DFT results

When GaAgBa4 (space group P4/mmm) is calculated with r2SCAN+rVV10, the worst-axis resistivity scaling figure of merit ρ_0 × λ is 178 ×10⁻¹⁶ Ω m².

We ran DFT (r2SCAN) on V9Ti4 (space group R-3m) and found that its worst-axis resistivity scaling figure of merit ρ_0 × λ is 22.5 ×10⁻¹⁶ Ω m² and its degree of transport spin polarisation is -16 %.

When InCrZr2 (space group P4/mmm) is calculated with DFT (r2SCAN), the worst-axis resistivity scaling figure of merit ρ_0 × λ is 31.6 ×10⁻¹⁶ Ω m² and the degree of transport spin polarisation is -28 %.

When BiIn2Pd5 (space group I4/mmm) is calculated with DFT (r2SCAN), the worst-axis resistivity scaling figure of merit ρ_0 × λ is 18.4 ×10⁻¹⁶ Ω m².

We ran DFT (r2SCAN) on GaRu2CoSc4 (space group R-3m) and found that its worst-axis resistivity scaling figure of merit ρ_0 × λ is 34.4 ×10⁻¹⁶ Ω m².

We ran DFT (r2SCAN) on Sc5Ni4In (space group P4/mmm) and found that its worst-axis resistivity scaling figure of merit ρ_0 × λ is 18.3 ×10⁻¹⁶ Ω m².

We ran r2SCAN+rVV10 on YC (space group C2/m) and found that its worst-axis resistivity scaling figure of merit ρ_0 × λ is 24.0 ×10⁻¹⁶ Ω m² and its degree of transport spin polarisation is -13 %.

When SnAu14Pd (space group Amm2) is calculated with DFT (r2SCAN), the worst-axis resistivity scaling figure of merit ρ_0 × λ is 14.7 ×10⁻¹⁶ Ω m².

We ran r2SCAN+rVV10 on Sc3Ca2Sb4 (space group P21/c) and found that its worst-axis resistivity scaling figure of merit ρ_0 × λ is 84.6 ×10⁻¹⁶ Ω m² and its degree of transport spin polarisation is 75 %.

We ran DFT (r2SCAN) on In2Pd8Ti (space group C2/m) and found that its worst-axis resistivity scaling figure of merit ρ_0 × λ is 21.0 ×10⁻¹⁶ Ω m².

When La4RuRh (space group P21/c) is calculated with DFT (r2SCAN), the worst-axis resistivity scaling figure of merit ρ_0 × λ is 32.2 ×10⁻¹⁶ Ω m².

When Sn3PdRh2La3 (space group P-62m) is calculated with DFT (r2SCAN), the worst-axis resistivity scaling figure of merit ρ_0 × λ is 34.4 ×10⁻¹⁶ Ω m².

When Co2Zr3 (space group Immm) is calculated with DFT (r2SCAN), the worst-axis resistivity scaling figure of merit ρ_0 × λ is 14.5 ×10⁻¹⁶ Ω m².

We ran DFT (r2SCAN) on In3PdSr2 (space group P63/mmc) and found that its worst-axis resistivity scaling figure of merit ρ_0 × λ is 24.5 ×10⁻¹⁶ Ω m².

We ran DFT (r2SCAN) on Zn2Mg6Ba (space group P4/mmm) and found that its worst-axis resistivity scaling figure of merit ρ_0 × λ is 19.2 ×10⁻¹⁶ Ω m².

When Zn2Au2AgY (space group P-3m1) is calculated with DFT (r2SCAN), the worst-axis resistivity scaling figure of merit ρ_0 × λ is 15.2 ×10⁻¹⁶ Ω m².